DFT results

## In (space group I4/mmm)
GGA-PBEsol results
cell volume: 51.58 Å³
number of atoms in the cell: 2

## SnC$_{3}$O$_{8}$ (space group P3m1)
GGA-PBE results
cell volume: 214.3 Å³
number of formula units Z: 1